Simulation summary

We ran r2SCAN on MgSc3GeN5 in Cmc21 and found that its unit cell volume is 1819 Å³ and its number of formula units Z is 16.
When Mg2TiSiO6 in R3 is calculated with PET-OMat-S (machine-learned potential), the unit cell volume (hexagonal axes) is 287.3 Å³, the number of atoms in the cell is 30 and the volume per atom is 9.575 Å³.